{"formula": "CaCo4Sn4Ge2", "sg": "I-42m", "xc": "r2SCAN", "magnetisation μ_0M [T]": 0.022, "spin polarization at the Fermi level [%]": 23}
{"formula": "V2WBr12", "sg": "C2/m", "xc": "r²SCAN+U+rVV10", "magnetisation μ_0M [T]": 0.11}
{"formula": "K2PtCl6-type RhCs2Cl6", "xc": "r²SCAN+rVV10", "magnetisation μ_0M [T]": 0.045}
{"formula": "CoK6F8", "sg": "R-3m", "xc": "r²SCAN+U", "magnetisation μ_0M [T]": 0.12}
{"formula": "Lu7GdO12", "sg": "I212121", "xc": "r2SCAN", "magnetisation μ_0M [T]": 0.29}
{"formula": "WMn2Sr3O9", "sg": "P-3m1", "xc": "r2SCAN", "magnetisation μ_0M [T]": 0.51, "spin polarization at the Fermi level [%]": 100}
{"formula": "Pd2Co7La3", "sg": "R-3m", "xc": "r2SCAN", "magnetisation μ_0M [T]": 0.11, "spin polarization at the Fermi level [%]": -25}
{"formula": "WPaPbO6", "sg": "P-31c", "xc": "r2SCAN", "magnetisation μ_0M [T]": 0.083}
{"formula": "GaRuNiTi", "sg": "F-43m", "xc": "r2SCAN", "magnetisation μ_0M [T]": 0.18, "spin polarization at the Fermi level [%]": 20}
{"formula": "Ni14MnCr", "sg": "P4/mmm", "xc": "r2SCAN", "magnetisation μ_0M [T]": 1.08, "spin polarization at the Fermi level [%]": -45}
{"formula": "Fr2KYbF6", "sg": "Fm-3m", "xc": "r2SCAN", "magnetisation μ_0M [T]": 0.055}
{"formula": "Rb2PF8", "sg": "C2/m", "xc": "r2SCAN", "magnetisation μ_0M [T]": 0.059}
{"formula": "Ce2U3O10", "sg": "P-1", "xc": "r²SCAN+U", "magnetisation μ_0M [T]": 0.34, "spin polarization at the Fermi level [%]": 100}
{"formula": "ScY6La2", "sg": "P-6m2", "xc": "r2SCAN", "magnetisation μ_0M [T]": 0.013, "spin polarization at the Fermi level [%]": 14}
{"formula": "VCoKS3", "sg": "P21/m", "xc": "r2SCAN", "magnetisation μ_0M [T]": 0.095, "spin polarization at the Fermi level [%]": -34}
{"formula": "Cr2CoNi9", "sg": "P4/mmm", "xc": "r2SCAN", "magnetisation μ_0M [T]": 1.11, "spin polarization at the Fermi level [%]": -9}
{"formula": "In2Ba6O", "sg": "P21/c", "xc": "r2SCAN", "magnetisation μ_0M [T]": 0.029, "spin polarization at the Fermi level [%]": 7}
{"formula": "NiCo", "sg": "C2/m", "expt.": "NiCo (Fm-3m): saturation moment per atom 1.2 μB (extrapolated to 0 K and infinite field, magnetic induction)", "xc": "r2SCAN", "magnetisation μ_0M [T]": 1.42, "spin polarization at the Fermi level [%]": -67}
{"formula": "V4PdSe8", "sg": "F-43m", "xc": "r2SCAN", "magnetisation μ_0M [T]": 0.29, "spin polarization at the Fermi level [%]": 27}
{"formula": "Mo2VBaO8", "sg": "P-3m1", "xc": "r²SCAN+U", "magnetisation μ_0M [T]": 0.17}
{"formula": "FePt5Cu2", "sg": "I4/mmm", "xc": "r2SCAN", "magnetisation μ_0M [T]": 0.55, "spin polarization at the Fermi level [%]": -26}
{"formula": "CuP3O9", "sg": "P212121", "xc": "r2SCAN", "magnetisation μ_0M [T]": 0.16}
{"formula": "Sr2Ca6Mg", "sg": "P-6m2", "xc": "r2SCAN", "magnetisation μ_0M [T]": 0.007, "spin polarization at the Fermi level [%]": 6}
{"formula": "MnCa2SbO6", "sg": "P-1", "xc": "r²SCAN+U", "magnetisation μ_0M [T]": 0.40}